{"compound": "cubic NiAl(111)/monoclinic SrAl₄O₇(100) stack", "method": "r2SCAN+rVV10", "smallest cross-interface atomic separation [Å]": 1.78, "interface dipole potential [eV]": 2.25}
{"compound": "Tl2Tb2HfS6", "space_group": "C2/m", "method": "r2SCAN+rVV10 shifted to the HSE06 gap", "remark": "4f levels left out", "calculated absorption onset relative to the band gap [eV]": 0.80, "direct absorption onset at α = 10 μm⁻¹ [eV]": 3.52, "absorption coefficient at 589 nm from direct transitions [per μm]": 0.00, "limiting efficiency of a 0.5-micrometre-thick solar cell based on the direct absorption spectrum [%]": 3.6}
{"compound": "KV₂S₂O", "space_group": "P4/mmm", "system": "(001) in-plane biaxial strain of -0.8%", "method": "r2SCAN", "DOS within ~0.4 eV of E_F [states/eV per atom]": 0.284, "maximum spin magnetic moment on a single atom [μB]": 1.677, "E(ε) − E(0) [meV atom⁻¹]": 1.837, "average in-plane stress (tensile positive) [GPa]": -2.074}
{"compound": "Sr₃In₂Ge", "space_group": "Cmcm", "method": "r2SCAN", "magnetic moment [Bohr magnetons per atom]": 0.00}
{"compound": "Sc₃NbRh₄", "space_group": "P4/mmm", "method": "r2SCAN", "D(E_F) [per eV per atom]": 0.62}
{"compound": "Sc₃RuIr₂Al₃", "space_group": "P6̄2m", "method": "vdW-DF-cx", "calculated energy gap [eV]": 0.00}
{"compound": "BaCa₂Si₃O₉", "space_group": "P1̄", "method": "BSE on r2SCAN", "linear dichroism at the O 1s absorption edge [Mb]": 2.32, "Bethe-Salpeter exciton binding energy E_b of the first O 1s absorption peak [eV]": 0.3}
{"compound": "hexagonal Co(0001)/cubic LaZn(110) stack", "method": "r2SCAN+rVV10", "work of separation [J m⁻²]": 2.99, "smallest cross-interface atomic separation [Å]": 2.45, "contact potential [eV]": 1.87}
{"compound": "BaLaInO₄", "space_group": "P2₁/c", "method": "r2SCAN", "V_zz(Ba) [×10²¹ V/m²]": 9.36, "quadrupole asymmetry parameter for barium": 0.73, "magnitude of e²qQ/h at the Ba site [MHz]": 53.4, "highest NQR transition frequency for Ba [MHz]": 29.0, "V_zz(La) [×10²¹ V/m²]": 11.5, "quadrupole asymmetry parameter for lanthanum": 0.86}
{"compound": "LaFeN₂", "space_group": "P3₁21", "method": "r2SCAN", "energy above the convex hull [meV atom⁻¹]": 0.0, "cohesive energy [eV per atom]": 5.56, "volumetric mass density [g cm⁻³]": 6.26}
{"compound": "ThCr2Si2-type TbIr₂Si₂", "method": "r2SCAN", "nearest-neighbour Ir–Si distance [Å]": 2.40, "nearest-neighbour Tb–Si distance [Å]": 3.12}
{"compound": "VS₂I₂", "space_group": "P1̄", "method": "r2SCAN", "shear modulus G [GPa]": 8, "elastic modulus [GPa]": 20}
{"compound": "BaRh2Ge2", "space_group": "I4/mmm", "method": "r2SCAN", "magnetic moment [Bohr magnetons per atom]": 0.00}
{"compound": "AgGaIBr₃", "space_group": "P1", "method": "r2SCAN+rVV10", "elastic constant C45 [GPa]": 0.5, "elastic constant C46 [GPa]": 1.0, "elastic constant C56 [GPa]": 0.5}
{"compound": "MgRu₂Ge₂", "space_group": "P4/mbm", "method": "TM", "DOS within ~0.4 eV of E_F [states/eV per atom]": 0.384}
{"compound": "Ge3C", "space_group": "R-3m", "system": "+1.6% biaxial strain in the (0001) plane", "method": "PBEsol", "lowest zone-center optical phonon frequency (negative if imaginary) [cm⁻¹]": 50.99}
{"compound": "TaMo₂", "space_group": "Cmcm", "method": "r2SCAN", "incompressibility [GPa]": 252}
{"compound": "CuBe₄O₄F", "space_group": "P3̄m1", "method": "r2SCAN+U", "ΔH_f [eV per atom]": -2.74}
{"compound": "Fe3Rh4Ge", "space_group": "P4/mmm", "system": "at 8 GPa", "method": "HSE06", "DOS within ~0.2 eV of E_F [states/eV per atom]": 0.275, "spin polarization near the Fermi level [%]": -32.43, "maximum spin magnetic moment on a single atom [μB]": 3.646}
{"compound": "Ta₄Nb₂TiC₇", "space_group": "Cm", "system": "neutral Nb vacancy defect (Vac_Nb) (site 1 of 2), calculated in a cell of 42 atoms", "method": "HISS", "DOS within ~0.4 eV of E_F [states/eV per atom]": 0.212}
{"compound": "Au₄Cr", "space_group": "I4/m", "method": "r2SCAN", "remark": "not the ground state", "magnetic moment [Bohr magnetons per atom]": 0.81}
{"compound": "Ba₂GeSb₄S₁₀", "space_group": "P4₂/mbc", "method": "r2SCAN and r2SCAN+rVV10", "maximum polar-mode LO frequency ω_LO [cm⁻¹]": 401}
{"compound": "Ba₂Ca₂BiSbSe", "space_group": "I4mm", "method": "r2SCAN + spin-orbit coupling", "SOC-induced valence-band spin splitting [meV]": 0.00, "conduction-band spin splitting [meV]": 0.00}
{"compound": "AuInO₂", "space_group": "R3̄m", "method": "HSE06", "calculated energy gap [eV]": 1.04}
{"compound": "C₁₂H₁₂Br₂CdN₂O₂", "space_group": "P1̄", "method": "r2SCAN+rVV10", "overall nucleus-to-nucleus thickness of the 2D sheet [Å]": 9.45, "bulk layer spacing d [Å]": 7.89, "minimum interatomic separation between neighbouring layers [Å]": 2.23}
{"compound": "C₃H₁₁ClNOP", "space_group": "P1̄", "method": "r2SCAN+rVV10", "C 2p orbital occupancy per atom": 3.4, "DOS-weighted average of E − E_VBM over occupied C 2p states [eV]": -4.23, "H 1s orbital occupancy per atom": 0.6, "DOS-weighted average of E − E_VBM over occupied H 1s states [eV]": -5.09, "P 3p orbital occupancy per atom": 1.8, "DOS-weighted average of E − E_VBM over occupied P 3p states [eV]": -4.50}
{"compound": "C₉H₉ClN₂O₂", "space_group": "P1̄", "method": "r2SCAN+rVV10", "m_e* at 8° from the ab-plane normal [mₑ]": 1.5, "conduction-band effective mass at 18° from [110] [mₑ]": 6.9, "conduction-band effective mass at 13° from [11̄0] [mₑ]": 12}
{"compound": "C₁₅H₁₄BrCuN₃O₂", "space_group": "P1̄", "method": "r2SCAN+rVV10", "V_zz(Cu) [×10²¹ V/m²]": -10.2, "quadrupole asymmetry parameter for copper": 0.72, "magnitude of e²qQ/h at the Cu site [MHz]": 54.4, "highest NQR transition frequency for Cu [MHz]": 29.5, "V_zz(Br) [×10²¹ V/m²]": 19.5, "quadrupole asymmetry parameter for bromine": 0.72}
{"compound": "Ti₃Cu", "space_group": "Immm", "method": "EAM (force field)", "lowest zone-center optical phonon frequency (negative if imaginary) [cm⁻¹]": 62.28}
{"compound": "La₄ScSb₅", "space_group": "I4/mmm", "method": "r2SCAN+rVV10", "real part of the dielectric constant at a wavelength of 633 nm": 8.3, "dielectric loss factor ε″ at 633 nm wavelength": 11}
{"compound": "Ca₁₂Ag₆Ga", "space_group": "Im3̄", "method": "r2SCAN", "average QTAIM charge of Ca [e]": 1.20, "average QTAIM charge of Ag [e]": -1.80, "average QTAIM charge of Ga [e]": -3.08}
{"compound": "Pd₆InGe", "space_group": "Fmmm", "method": "BEEF-vdW", "calculated energy gap [eV]": 0.00}